Simulation summary

Q: What does r2SCAN give for amorphous CaZrMgP (atomic ratio Ca:Zr:Mg:P = 70:20:5:5) (remark: a learned potential made the glass; the alloy has partly unmixed; not converged)?
A: The absolute Seebeck coefficient at 300 K is 3.5 uV/K.

Q: What does r2SCAN give for amorphous ZrSi (atomic ratio Zr:Si = 66:34) (remark: a learned potential made the glass; not converged)?
A: The absolute Seebeck coefficient at 300 K is 0.1 uV/K.